cubic erbium trihydride
functional: r²SCAN
remark: 4f moments left out
net magnetic moment: 0.00 μB/formula unit

BrCl2U in Cmcm, no. 63
functional: r2SCAN+rVV10
magnetic moment per formula unit: 0.00 μB

O6Pb2RuTa in P4/mmm, no. 123
functional: HSE06
remark: another spin order may be lower
net magnetic moment: 1.00 μB per formula unit

NaO6Si2V pyroxene
functional: revPBE+D3
remark: in its own antiferromagnetic order
magnetic moment: 0.00 μB per formula unit

Fe3Si2Y in P6/mmm, no. 191
functional: r²SCAN
magnetic moment: 0.00 μB/formula unit

B12MgSi2 in C2/m, no. 12
functional: r²SCAN
total magnetic moment: 0.00 μB per formula unit

ErFe4Ge2 in Pnnm
functional: r²SCAN
remark: 4f moments left out
total spin moment: 9.71 μB per formula unit

wurtz-kesterite Ag2S4SiZn
functional: r²SCAN
magnetic moment: 0.00 μB/formula unit

CIPS (CIPS)
functional: r²SCAN
net magnetic moment: 0.00 μB per formula unit

Mn2Zn5Ga in Pbam
functional: PBEsol
remark: other calculations of this phase find no net moment
magnetic moment: 5.02 μB per formula unit

Ni4RuW in F-43m, no. 216
functional: r²SCAN
net magnetic moment per f.u.: 1.96 μB

RbReO4 (rubidium perrhenate) in Pnma, no. 62
functional: r2SCAN+rVV10
net moment per formula unit: 0.00 μB

GeSe in Cmcm
functional: r2SCAN+D4
magnetic moment: 0.00 μB per formula unit

AsLaNi in P6_3/mmc, no. 194
functional: PBE
total magnetic moment per formula unit: 0.00 μB

BaZr2F10 in C2/c
functional: r²SCAN
net moment per formula unit: 0.00 μB

Mn2O6Zn in P-31m, no. 162
functional: r²SCAN
net magnetic moment: 4.00 μB/formula unit

C15 Cr2Nb
functional: rVV10
total magnetic moment: 0.00 μB per formula unit

PdSiY in P4/nmm, no. 129
functional: r²SCAN
magnetic moment: 0.00 μB/formula unit

CrFe2Se4 in P-1, no. 2
functional: r²SCAN
net moment: 0.00 μB/formula unit

tetragonal lutetium pyrogermanate
functional: r²SCAN
net moment: 0.00 μB/formula unit

KSrCeCl6 in P-31c
functional: r2SCAN+U
magnetic moment per formula unit: 1.00 μB

Pa2O5 (protactinium pentoxide) in R-3m, no. 166
functional: r²SCAN
total spin moment per formula unit: 0.00 μB

Sc2WB6 in Pbam
functional: r²SCAN
magnetic moment: 0.00 μB per formula unit

IrRh2Co3Ni2 in C2/m
functional: BEEF-vdW
remark: another spin order may be lower
magnetic moment: 7.84 μB/formula unit

MnMo7 in P4/mmm, no. 123
functional: PBEsol
remark: another spin order may be lower
total magnetic moment: 1.36 μB per formula unit

Tm2O2Se (thulium oxyselenide) in P-3m1, no. 164
functional: PBEsol
remark: other calculations of this phase find no net moment
total spin moment per formula unit: 3.81 μB

CuHoSTe in P3m1, no. 156
functional: r2SCAN+rVV10
remark: 4f moments left out
total magnetic moment per formula unit: 0.00 μB

Co4Fe4MnNi in P4mm, no. 99
functional: OFR2
remark: another spin order may be lower
total magnetic moment: 16.06 μB per formula unit

Co2FeOs in Cmcm, no. 63
functional: PBEsol
total spin moment per formula unit: 0.00 μB

Pt2Te2Zn in R-3m, no. 166
functional: r2SCAN+rVV10
magnetic moment: 0.00 μB/formula unit

Br14Cs6V3 in P3, no. 143
functional: r2SCAN+U+rVV10
total magnetic moment: 7.00 μB/formula unit

Cs2S5U2 in Cmce, no. 64
functional: r2SCAN+rVV10
magnetic moment: 0.00 μB/formula unit